Computed values

r²SCAN+rVV10 gives SrAgSeF (space group P4/nmm) an atomic volume of 19.8 Å³ per atom. r²SCAN+D3(BJ) gives a sheet of Mo2S3Se (space group Pmc21) (2 layers) a cleaving energy of 0.48 J m⁻². DFT (PBEsol) gives Tm6CoBi2 (space group P-62m) (remark: 4f moments left out) a net magnetic moment μ of 0.00 μB per atom. r²SCAN+rVV10 with HSE06 band edges gives hydrogen at an interstitial site in HfSe3 (space group P21/m) a ZPL (h⁺ capture at q = 0) of 0.56 eV and a Franck–Condon relaxation energy on hole trapping by the 0 charge state of 0.38 eV. r2SCAN meta-GGA predicts that Zr3Se4 (space group Cmmm) has a second-order elastic constant C44 of 23.1 GPa, a second-order elastic constant C55 of 82.3 GPa and a second-order elastic constant C66 of 27.1 GPa. r²SCAN+D3(BJ) gives Mo2SeTe3 (space group Pm) (-1.5% uniaxial strain along [100]) an atomic volume of 24.8 Å³ per atom. MACE-MPA-0 (machine-learned potential) gives W2Pt (space group I4/mcm) a minimum optical phonon frequency ω_min at the Γ point (imaginary modes negative) of 34.70 1/cm. HSE06+SOC gives the interface of Al0.4375Ga0.5625As0.625P0.375 with germanium, strained to Ge (110) a hole barrier from Al0.4375Ga0.5625As0.625P0.375 into Ge of -0.986 eV, a computed energy gap of Al0.4375Ga0.5625As0.625P0.375 of 1.968 eV and a computed energy gap of Ge of 0.716 eV. r2SCAN meta-GGA predicts that KZr2O2N(0001) (space group P-6m2) has a work function φ of 2.65 eV. r2SCAN meta-GGA gives BeAs2 (space group C2/c) a mean onsite force constant of the beryllium atoms of 141 N/m and a mean onsite force constant of the arsenic atoms of 188 N/m. r²SCAN+rVV10 gives WO(P2O7) (space group C2/m) a pressure shift rate of the highest-frequency vibrational mode of 1.9 cm-1/GPa, a Grueneisen coefficient of the highest-lying vibrational mode of 0.04, a smallest Gruneisen parameter of phonon modes at 50 cm-1 and above of -0.1 and a B of 29 GPa. BEEF-vdW gives H2Hg2O3 (space group P-3m1) (on the lattice of H2Cd2O3) a minimum optical phonon frequency ω_min at the Γ point (imaginary modes negative) of -174.8 1/cm.